Calculated properties

Calculations on Li7TaO6 [No. 146] with r2SCAN meta-GGA yield a vib. entropy (50 K) of 7 J/(mol K), a vib. entropy (100 K) of 34 J/(mol K), a vib. entropy (200 K) of 118 J/(mol K), a vib. entropy (298 K) of 203 J/(mol K), a vib. entropy (600 K) of 406 J/(mol K) and a vib. entropy (1000 K) of 574 J/(mol K).
Calculations on C15 LaNi2 with PBEsol+DMFT yield a Sommerfeld coefficient γ of 3.483 mJ/(mol K²). In experiments on LaNi2 (phase not stated), the Sommerfeld coefficient is 12.519 mJ/(mol K²) (low-temperature heat capacity).
Calculations on HfTiCo2Ir2Al2 [No. 115] with r2SCAN meta-GGA yield an E above hull of 5 meV/atom, a cohesive energy E_c of 6.12 eV per atom, a DOS(E_F) of 0.28 per eV per atom, an unrenormalized Sommerfeld coefficient γ_0 of 5.20 mJ/(mol K²), a theoretical density of 11.48 g/cc and a heat of formation with spin-orbit effects included of -0.875 eV per atom.
Calculations on BaPd3In [No. 74] with r2SCAN meta-GGA yield an E above hull of 63 meV/atom, a cohesive energy E_c of 3.94 eV per atom, a DOS(E_F) of 0.28 per eV per atom, an unrenormalized Sommerfeld coefficient γ_0 of 3.35 mJ/(mol K²) and a theoretical density of 7.98 g/cc.
Calculations on MgIrZn2 [No. 139] with r2SCAN meta-GGA yield an E above hull of 30 meV/atom, a cohesive energy E_c of 3.28 eV per atom, a DOS(E_F) of 0.34 per eV per atom, an unrenormalized Sommerfeld coefficient γ_0 of 3.16 mJ/(mol K²), a theoretical density of 10.09 g/cc and a heat of formation with spin-orbit effects included of -0.322 eV per atom.
Calculations on K7OI4 [No. 12] with r2SCAN+rVV10 yield an E above hull of 56 meV/atom, a cohesive energy E_c of 2.66 eV per atom, a DOS(E_F) of 0.14 per eV per atom, an unrenormalized Sommerfeld coefficient γ_0 of 4.0 mJ/(mol K²), a theoretical density of 2.64 g/cc and a heat of formation with spin-orbit effects included of -1.389 eV per atom.
With r2SCAN meta-GGA, we obtain for Hf2NiPdCu2Ga2 [No. 115] an E above hull of 69 meV/atom, a cohesive energy E_c of 4.84 eV per atom, a DOS(E_F) of 0.33 per eV per atom, an unrenormalized Sommerfeld coefficient γ_0 of 6.24 mJ/(mol K²), a theoretical density of 11.12 g/cc and a heat of formation with spin-orbit effects included of -0.474 eV per atom.
With PBEsol+DMFT, we obtain for the (101) LaRhAsF surface [No. 129] (10.9 Å film) a Sommerfeld coefficient γ of 3.228 mJ/(mol K²).